We ran r2SCAN meta-GGA on Sc6NiCu (I4/mmm) and found that its electric field gradient V_zz at Ni is 0.58 ×10²¹ V/m², its asymmetry parameter of the electric field gradient at Ni is 0.00, its Ni quadrupolar coupling magnitude is 2.29 MHz, its highest ν_NQR(Ni) is 1.15 MHz, its electric field gradient V_zz at Cu is -0.53 ×10²¹ V/m² and its asymmetry parameter of the electric field gradient at Cu is 0.00.
When calcium palladium platinum boride (CaPdPt3B) (P6/mmm) is calculated with r2SCAN meta-GGA, the electric field gradient V_zz at Pd is -5.47 ×10²¹ V/m², the asymmetry parameter of the electric field gradient at Pd is 0.00, the Pd quadrupolar coupling magnitude is 87.3 MHz, the highest ν_NQR(Pd) is 26.2 MHz and the asymmetry parameter of the electric field gradient at B is 0.00.
We ran r2SCAN meta-GGA on the La-Cu-Sn compound LaCu2Sn2 (P2_1/m) and found that its electric field gradient V_zz at La is 4.17 ×10²¹ V/m², its asymmetry parameter of the electric field gradient at La is 0.02, its La quadrupolar coupling magnitude is 20.8 MHz and its highest ν_NQR(La) is 4.46 MHz.
When the V-Cr-Pt compound VCrPt3 (C2/c) is calculated with r2SCAN meta-GGA, the electric field gradient V_zz at V is 2.08 ×10²¹ V/m², the asymmetry parameter of the electric field gradient at V is 0.25, the V quadrupolar coupling magnitude is 2.61 MHz, the highest ν_NQR(V) is 0.556 MHz, the electric field gradient V_zz at Cr is -0.97 ×10²¹ V/m² and the asymmetry parameter of the electric field gradient at Cr is 0.76.
We ran r2SCAN meta-GGA on the Y-Ta-Ir compound YTaIr (Imma) and found that its electric field gradient V_zz at Y is 6.28 ×10²¹ V/m², its asymmetry parameter of the electric field gradient at Y is 0.36, its electric field gradient V_zz at Ta is 22.5 ×10²¹ V/m², its asymmetry parameter of the electric field gradient at Ta is 0.85, its Ta quadrupolar coupling magnitude is 1727 MHz and its highest ν_NQR(Ta) is 341 MHz.
When scandium cobalt antimonide (Sc2CoSb) (P2_1/m) is calculated with r2SCAN meta-GGA, the electric field gradient V_zz at Co is 6.20 ×10²¹ V/m², the Co quadrupolar coupling magnitude is 63.0 MHz, the highest ν_NQR(Co) is 13.5 MHz, the electric field gradient V_zz at Sb is 8.63 ×10²¹ V/m² and the asymmetry parameter of the electric field gradient at Sb is 0.23.
When scandium oxide (ScO) (P6_3/m) is calculated with r2SCAN meta-GGA, the electric field gradient V_zz at Sc is 3.78 ×10²¹ V/m², the asymmetry parameter of the electric field gradient at Sc is 0.48, the Sc quadrupolar coupling magnitude is 20.1 MHz, the highest ν_NQR(Sc) is 4.20 MHz, the electric field gradient V_zz at O is 1.25 ×10²¹ V/m² and the asymmetry parameter of the electric field gradient at O is 0.28.
When OSc2Si2Y2 (I4/mmm) is calculated with r2SCAN meta-GGA, the electric field gradient V_zz at Si is -0.33 ×10²¹ V/m², the asymmetry parameter of the electric field gradient at Si is 0.00, the electric field gradient V_zz at O is 3.09 ×10²¹ V/m², the asymmetry parameter of the electric field gradient at O is 0.00, the O quadrupolar coupling magnitude is 1.91 MHz and the highest ν_NQR(O) is 0.574 MHz.
We ran r2SCAN meta-GGA on TiV2Pt (P42/mmc) and found that its electric field gradient V_zz at Ti is 4.39 ×10²¹ V/m², its asymmetry parameter of the electric field gradient at Ti is 0.04, its Ti quadrupolar coupling magnitude is 26.2 MHz, its highest ν_NQR(Ti) is 5.62 MHz and its electric field gradient V_zz at V is -1.36 ×10²¹ V/m².
When the Y-Ga-Al compound Y2GaAl3 (Pmm2) is calculated with r2SCAN meta-GGA, the electric field gradient V_zz at Ga is 5.23 ×10²¹ V/m², the asymmetry parameter of the electric field gradient at Ga is 0.00, the Ga quadrupolar coupling magnitude is 21.6 MHz and the highest ν_NQR(Ga) is 10.8 MHz.
When C21H15FO (C2) is calculated with r²SCAN+rVV10, the electric field gradient V_zz at O is -17.1 ×10²¹ V/m², the asymmetry parameter of the electric field gradient at O is 0.88, the O quadrupolar coupling magnitude is 10.6 MHz, the highest ν_NQR(O) is 2.85 MHz, the electric field gradient V_zz at F is 27.2 ×10²¹ V/m² and the asymmetry parameter of the electric field gradient at F is 0.18.
We ran r2SCAN meta-GGA on Y2TaRh4Ge3 (P-4m2) and found that its electric field gradient V_zz at Y is -2.26 ×10²¹ V/m², its asymmetry parameter of the electric field gradient at Y is 0.69, its electric field gradient V_zz at Ta is 7.79 ×10²¹ V/m², its asymmetry parameter of the electric field gradient at Ta is 0.00, its Ta quadrupolar coupling magnitude is 597 MHz and its highest ν_NQR(Ta) is 128 MHz.